First-principles data

Q: What does r2SCAN with HSE06 band edges give for Ge_S in orthorhombic Ag2GeS3 (Cmc21) (crystallographic site 4a located at 0, 0.36, 0.83)?
A: The unpaired electrons (charge 0) is 0.00 and the unpaired electrons (charge -1) is 1.

Q: What does r2SCAN+rVV10 give for tetragonal La5SnTe4 (lanthanum tin telluride) (I4/m)?
A: The band centre from the Fermi level (filled shells, Sn 5p) is -1.57 eV, the electrons per atom (filled shells, Te 5s) is 1.6, the band centre from the Fermi level (filled shells, Te 5s) is -12.15 eV, the electrons per atom (filled shells, Te 5p) is 4.4 and the band centre from the Fermi level (filled shells, Te 5p) is -3.90 eV.

Q: What does r²SCAN give for triclinic Bi3B6O14 (P1)?
A: The net spin moment (with spin-orbit coupling) is 1.00 μB per formula unit.

Task: estimate the r²SCAN result for the (010) surface of orthorhombic HfTiN (hafnium titanium nitride) (Cmmm) (half a layer of Hf termination above Ti2N2).
Answer: work function 3.47 eV

Task: estimate the GGA-PBEsol result for tetragonal Mn3SnAs (manganese tin arsenide) (P-4m2).
Answer: volume 18.5 Å³/atom

Q: What does r2SCAN+U give for rhombohedral double perovskite Sr2CrOsO6?
A: The hole mass (in the ab plane) is 2.1 m_e and the hole mass (along c) is 2.2 m_e.

Q: What does r²SCAN give for the 189Os Mössbauer spectrum of Rb2BaOsO6 (R-3)?
A: The isomer shift against a source of ¹⁸⁹Ir (Os) is -2.86 mm/s.

Task: estimate the r²SCAN result for tetragonal VCoPt2 intermetallic (P4/mmm).
Answer: elastic constant (C11) 333 GPa, elastic constant (C12) 186 GPa, elastic constant (C13) 145 GPa, elastic constant (C33) 348 GPa, elastic constant (C44) 148 GPa and elastic constant (C66) 190 GPa